Calculated properties

Ti2Ag (I4/mmm); MACE-MPA-0 (a learned potential that was trained on PBE), at its own relaxed structure and not DFT's; volume of the conventional unit cell: 103.3 Å³; number of atoms in the cell: 6; volume per atom: 17.21 Å³
Fe₅Si₃C (P6₃/mcm); GGA-PBEsol; volume of the conventional unit cell: 183.2 Å³; number of atoms in the cell: 18
Cd2SiGeAs4 (I-4); WC; volume of the conventional unit cell: 396.9 Å³; number of formula units Z: 2
Ga₂Al₂Sb₃As (Amm2); PET-OMat-S (machine-learned potential); volume of the conventional unit cell: 909.5 Å³; number of formula units Z: 4
caesium nitrite (Amm2); HSEsol; volume of the conventional unit cell: 158.8 Å³; number of atoms in the cell: 8
Co₈Fe₄AlSi₃ (Pm3̄m); GGA-PBEsol; volume of the conventional unit cell: 172.4 Å³; number of formula units Z: 1; volume per atom: 10.78 Å³
KNb₂S₄ (Pmm2); r²SCAN; volume of the conventional unit cell: 318.9 Å³; number of atoms in the cell: 14; volume per atom: 22.78 Å³
Zr5CN4 (R-3m); r²SCAN; volume of the conventional unit cell (hexagonal axes): 368.1 Å³; number of formula units Z: 3
WIr (P4/nmm); r²SCAN; volume of the conventional unit cell: 120.6 Å³; number of formula units Z: 4
TaMoSi₂C₄ (P3m1); r²SCAN+SOC; volume of the conventional unit cell: 95.70 Å³; number of atoms in the cell: 8; volume per atom: 11.96 Å³
FeZnTi₂O₆ (R3); PET-OMat-S (machine-learned potential); volume of the conventional unit cell (hexagonal axes): 324.7 Å³; number of formula units Z: 3
La₃YNi₄ (Cm); HSEsol; volume of the conventional unit cell (Z = 2): 339.4 Å³
Pb4CdS3Se2 (I4mm); GGA-PBEsol; volume of the conventional unit cell (Z = 2): 513.1 Å³; volume per atom: 25.66 Å³
zirconium oxide (P4₂/nmc); GGA-PBEsol; volume of the conventional unit cell (6 atoms): 66.55 Å³
ScTiNO₂ (I2₁2₁2₁); GGA-PBEsol; volume of the conventional unit cell (Z = 4): 212.0 Å³
CsGeF₅ (R3̄c); GGA-PBE; volume of the conventional unit cell (hexagonal axes, Z = 6): 872.8 Å³
LaFCl₂ (P6₃/mmc); rVV10; volume of the conventional unit cell (Z = 2): 192.0 Å³
potassium hexafluoroaurate(V) (R3̄m); r²SCAN; volume of the conventional unit cell (hexagonal axes, 24 atoms): 363.1 Å³
Sr₁₆RuSi₇O₃₂ (P1); r²SCAN0; volume of the conventional unit cell: 780.6 Å³; number of atoms in the cell: 56
K₂MgC₂O₆ (R3̄m); GGA-PBEsol; volume of the conventional unit cell (hexagonal axes): 395.7 Å³; number of atoms in the cell: 33
In₂PAs (R3m); GGA-PBE; volume of the conventional unit cell (hexagonal axes): 336.1 Å³; number of formula units Z: 3
Pt₄Ni₂Ge₃ (Amm2); GGA-PBE; volume of the conventional unit cell (18 atoms): 263.1 Å³; volume per atom: 14.62 Å³
bismuth monotelluride (Fm3̄m); PET-OMat-S (machine-learned potential); volume of the conventional unit cell: 273.4 Å³; number of formula units Z: 4
Ti₁₂Hf₃In (Imm2); PET-OMat-S (machine-learned potential); volume of the conventional unit cell (Z = 2): 596.1 Å³; volume per atom: 18.63 Å³